{"compound": "Sr2NiZn3Ga4", "space_group": "P-4m2", "method": "r²SCAN", "absorption of a small sphere in water (400 to 700 nm) [μm²/μm³]": 20, "absorption of a small sphere in water (700 to 1350 nm) [μm²/μm³]": 5.1}
{"compound": "BF₂H₂N", "space_group": "Cmc2₁", "method": "r2SCAN+rVV10", "energy above hull [meV/atom]": 17, "cohesive energy [eV/atom]": 4.73, "density [g/cm³]": 2.37}
{"compound": "h-tungsten trioxide", "space_group": "P6/mmm", "system": "+1.12% shear strain between [1-100] and [0001]", "method": "GGA-PBEsol", "calculated smallest direct gap [eV]": 1.340, "experimental value": "unstrained WO3 (P21/c): smallest direct gap = 3.5 eV (direct optical gap, photoelectrochemical)"}
{"compound": "Hg2TeI2", "space_group": "P212121", "method": "r2SCAN+rVV10", "shear modulus [GPa]": 5, "Young's modulus [GPa]": 13}
{"compound": "PtS₂SeY₄", "space_group": "P2/m", "method": "r²SCAN", "interband ε2 (0.5 eV)": 45, "interband ε2 (0.75 eV)": 32, "interband ε2 (1 eV)": 20, "interband ε2 (1.25 eV)": 12, "interband ε2 (1.5 eV)": 7.6, "interband ε2 (2 eV)": 6.4}
{"compound": "CoCr₄MgO₈", "space_group": "I-4m2", "method": "r2SCAN+U", "rms displacement at 298 K (Mg, c) [Å]": 0.070, "rms displacement at 298 K (Mg, perpendicular to c) [Å]": 0.068, "rms displacement at 298 K (Co, c) [Å]": 0.067, "rms displacement at 298 K (Co, perpendicular to c) [Å]": 0.067, "rms displacement at 298 K (Cr, c) [Å]": 0.058, "rms displacement at 298 K (Cr, perpendicular to c) [Å]": 0.057}
{"compound": "AgCu₂F₈Pd", "space_group": "C2/m", "method": "r²SCAN", "remark": "without LO-TO splitting", "highest zone-center phonon [cm⁻¹]": 480}
{"compound": "a-GeAsSe (atomic ratio Ge:As:Se = 50:16:34)", "method": "r2SCAN with HSE06's shift", "remark": "a learned potential made the glass; this method failed a lab check: Tauc gap, between like materials", "calculated Tauc gap [eV]": 0.437}
{"compound": "Mn₆O₉W₂", "space_group": "P-31m", "method": "r2SCAN+U", "largest atomic moment [μB]": 4.18, "magnetisation [T]": 0.00, "lead of parallel spins over the best other order [meV per magnetic atom]": -127}
{"compound": "BaN₂V", "space_group": "Cmce", "system": "conduction-band electrons", "method": "r2SCAN + SOC", "remark": "The undoped crystal's own electrons and holes change the coefficient by 10 μV/K or more up to 10¹⁸ per cm³ at 300 K, up to 10²⁰ at 600 K and up to 10²¹ at 900 K, and the second set's often at heavier doping and lower temperature too. Those values hang on the gap, and on giving electrons and holes the same relaxation time. r2SCAN usually makes a gap too narrow", "highest power factor over relaxation time (300 K) [×10¹⁰ W/(m K² s)]": 23, "highest power factor over relaxation time (600 K) [×10¹⁰ W/(m K² s)]": 35, "highest power factor over relaxation time (900 K) [×10¹⁰ W/(m K² s)]": 35}
{"compound": "KPrS₂", "space_group": "R-3m", "system": "-0.8% biaxial strain in the (0001) plane", "method": "vdW-DF2", "magnetic moment [μB per atom]": 0.50}
{"compound": "BrCl₃GaNa", "space_group": "Cm", "system": "-2.4% uniaxial strain along [010]", "method": "PBE0", "calculated smallest direct gap [eV]": 6.064}
{"compound": "brookite TiO2", "space_group": "Pbca", "method": "GGA-PBEsol", "lowest optical phonon at the zone centre (negative if imaginary) [cm⁻¹]": 121.7, "mean electronic relative permittivity": 7.069, "long-wavelength refractive index (mean over directions)": 2.659, "experimental value": "refractive index = 2.6 (brookite, at 500 nm); TiO2 (rutile, P42/mnm): electronic permittivity = 7 (single crystal, direction not clearly stated)"}
{"compound": "GeNi₃SiTi", "space_group": "P-6m2", "system": "at 6 GPa", "method": "vdW-DF2", "density of states within about 0.2 eV of the Fermi level [states/eV per atom]": 0.752}
{"compound": "tantalum nickel sulfide", "space_group": "Cmcm", "method": "HSE06 + SOC", "undoped Seebeck coefficient (300 K) [μV/K]": 171, "undoped Seebeck coefficient (600 K) [μV/K]": 73, "undoped Seebeck coefficient (900 K) [μV/K]": 28}
{"compound": "PtYZn₁₁", "space_group": "C2/m", "method": "r²SCAN", "resistivity times mean free path along worst axis [×10⁻¹⁶ Ω m²]": 15.8}
{"compound": "CoGeTa", "space_group": "P4/nmm", "system": "+1.5% uniaxial strain along [001]", "method": "HSE", "volume [Å³ per atom]": 13.9}
{"compound": "cubic ScNiSb(110)/rhombohedral LaAlO₃(11-20) heterojunction", "method": "r2SCAN+rVV10 with HSE06 band edges", "valence offset (film less substrate) [eV]": 4.53, "conduction offset (film less substrate) [eV]": -0.35}
{"compound": "TiPtCuAl", "space_group": "F-43m", "system": "(110) surface, 8.6 Å film", "method": "mTASK", "density of states within about 0.2 eV of the Fermi level [states/eV per atom]": 0.398}
{"compound": "F₆PtTi", "space_group": "C2/m", "method": "r2SCAN+rVV10", "hole density of states mass [m_e]": 11, "effective density of valence states at 300 K [per cm³]": 8.8e+20, "distance to the next valence band [eV]": 0.22}
{"compound": "CuPd₂Pt₇Sb₂", "space_group": "Cmmm", "method": "r²SCAN", "interband ε2 (0.5 eV)": 102, "interband ε2 (0.75 eV)": 95, "interband ε2 (1 eV)": 62, "interband ε2 (1.25 eV)": 45, "interband ε2 (1.5 eV)": 36, "interband ε2 (2 eV)": 27}
{"compound": "beta-Ga2O3", "space_group": "C2/m", "system": "C on O's site next to Ge on Ga's site", "method": "HSE", "remark": "C_O–Ge_Ga(+5) may not be converged; the host may rearrange around C_O–Ge_Ga(+5)", "metastable transition level above valence band (+6/+5) [eV]": 0.53, "metastable transition level below conduction band (+6/+5) [eV]": 3.66, "metastable transition level above valence band (+5/+4) [eV]": 2.06, "metastable transition level below conduction band (+5/+4) [eV]": 2.13}
{"compound": "Ba₄Bi₄GeSn", "space_group": "Cm", "system": "-1.2% biaxial strain in the (010) plane", "method": "GGA-PBEsol", "energy relative to the unstrained cell [meV/atom]": 2.127, "mean in-plane stress, positive in tension [GPa]": -0.701}
{"compound": "C₂₀H₁₄Br₂", "space_group": "P2₁/c", "method": "r2SCAN+rVV10", "electrons per atom (filled shells, C 2p)": 3.1, "electrons per atom (filled shells, H 1s)": 0.7, "band centre from the valence band top (filled shells, H 1s) [eV]": -5.84, "electrons per atom (filled shells, Br 4p)": 5.1, "band centre from the valence band top (filled shells, Br 4p) [eV]": -2.98}
{"compound": "CaCl₂O₄Sb₂Sr", "space_group": "Amm2", "method": "GGA-PBEsol", "bulk modulus [GPa]": 54}
{"compound": "La2Cu5Zn", "space_group": "Cmcm", "method": "r²SCAN", "calculated band gap [eV]": 0.00}
{"compound": "manganese orthotitanate", "space_group": "P4₃22", "method": "r2SCAN+U and HSE06", "remark": "signs depend on the cell's orientation", "piezoelectric strain coefficient (d14) [pC/N]": -0.2}
{"compound": "Ba₃CF₇O₃Sc", "space_group": "Cmcm", "system": "Mg atom occupying a Sc lattice site (Mg_Sc)", "method": "r2SCAN with HSE06 band edges", "transition level above valence band (0/-1) [eV]": 1.42, "transition level below conduction band (0/-1) [eV]": 5.72}
{"compound": "HfMoS2Te2", "space_group": "P-6m2", "method": "r2SCAN+rVV10", "density [g/cm³]": 6.906, "mean distance to the nearest neighbour [Å]": 2.642, "lattice constant a [Å]": 3.528, "lattice constant c [Å]": 13.24, "mean distance from the Hf site to its 6 nearest neighbours [Å]": 2.560}
{"compound": "P63/mmc Co(0001) on Fm-3m GeTe(111)", "method": "r2SCAN+rVV10", "remark": "this method failed a lab check: work of separation", "work of separation [J/m²]": 1.50}
{"compound": "AgCuIn2S4", "space_group": "I-42m", "system": "N on S's site", "method": "r2SCAN with HSE06 band edges", "remark": "further charges may be stable", "unpaired electrons (charge 0)": 1, "unpaired electrons (charge -1)": 0.00}
{"compound": "MoTa₂Ti₂", "space_group": "C2/m", "method": "r²SCAN", "width of hyperbolic range [eV]": 0.00, "mean interband ε2 from 800 to 2500 nm": 49}